According to r²SCAN+D3(BJ)-ATM+SOC, Hf5Ir in C2/m has a conventional cell volume of 243.6 Å³ and a number of atoms in the cell of 12.

According to r²SCAN+rVV10, monoclinic K4PdAuH8 in C2/m, monoclinic has a unit cell volume of 512.7 Å³ and a number of formula units Z of 2.

According to PBE, rhombohedral Ti3Ta3Al2 in R32, rhombohedral has a cell volume (hexagonal axes, Z = 3) of 412.5 Å³.

At the r²SCAN level, orthorhombic Zn2Hg2S3Se in Pmm2, orthorhombic shows a cell volume V of 187.4 Å³ and a number of formula units Z of 1.

At the GFN1-xTB (tight binding) level, wurtzite InAs in P63mc, hexagonal shows a volume of the conventional unit cell (Z = 2) of 112.4 Å³ and a volume per atom of 28.11 Å³.

According to SevenNet-0 (machine-learned potential), tetragonal LaGd2SnO in P4/mmm, tetragonal (remark: not the ground state) has a unit cell volume (Z = 1) of 120.2 Å³.

According to r²SCAN, YPd2In in P63/mmc has a unit cell volume (Z = 2) of 161.7 Å³.

At the r²SCAN level, orthorhombic Ru63Sn in Fmm2, orthorhombic shows a unit cell volume of 3479 Å³ and a number of atoms in the cell of 256.

At the PBE level, cubic Hf3InN4 in Pm-3m, cubic shows a unit-cell volume (Z = 1) of 97.94 Å³ and a volume per atom of 12.24 Å³.

At the rVV10 level, Zr4SSe4Te3 in Pm shows a volume of the conventional unit cell of 329.3 Å³ and a number of formula units Z of 1.

At the MACE-MPA-0 (machine-learned potential) level, cubic Lu4P3Bi in Pm-3m, cubic shows a cell volume V (Z = 1) of 184.6 Å³.

At the r²SCAN level, Ag3PTe4 in Pmn21 shows a unit-cell volume (Z = 2) of 485.6 Å³.